Computed values

* BaZn2GaGe in I4mm, tetragonal: DFT (r2SCAN) colour CIELAB (L*) 76, colour CIELAB (a*) 0.00, colour CIELAB (b*) -4, colour CIELAB (C*) 4
* GeSiC in Imm2, orthorhombic, -1.5% [100] uniaxial strain: r2SCAN+rVV10 calculated band gap 0.0 eV